Computed values

formula	space group	case	functional	formation energy of interstitial H⁺ at the valence-band top [eV]
OsPtSb6 (osmium platinum antimonide)	C2/m	H interstitial	r²SCAN+rVV10, against HSE06's band edges	0.82